{"formula": "cubic Cs2HgPdF6", "sg": "Fm-3m, #225", "case": "(110) face", "xc": "r2SCAN meta-GGA", "remark": "perhaps lowered by a distortion", "surface energy per unit area [J m-2]": 0.49}
{"formula": "orthorhombic Ba3In2WO9", "sg": "Immm, #71", "xc": "r2SCAN meta-GGA", "electronic contribution to the dielectric constant": 4.48, "ionic part of the relative permittivity": 26.1, "optical index n": 2.12, "birefringence Δn": 0.005, "normal-incidence reflectance below the band gap": 0.128, "electronic polarizability volume [Å³ per formula unit]": 27.8}
{"formula": "trigonal Ta3Fe8Al", "sg": "P3m1, #156", "xc": "r2SCAN meta-GGA", "maximum local moment m_max [μB]": 2.46, "net magnetization [T]": 1.16, "abs((N_↑ − N_↓)/(N_↑ + N_↓)) at EF [%]": 20, "E(lowest non-FM order) − E(FM) [meV per magnetic atom]": 10}
{"formula": "hexagonal gallium(II) sulfide (GaS)", "sg": "P-6m2, #187", "case": "hole-type charge carriers", "xc": "r2SCAN+SOC", "thermopower S with 1e+18 carriers/cm³ at 900 K [μV/K]": 618, "thermopower S with 1e+19 carriers/cm³ at 900 K [μV/K]": 420, "thermopower S with 1e+20 carriers/cm³ at 900 K [μV/K]": 224}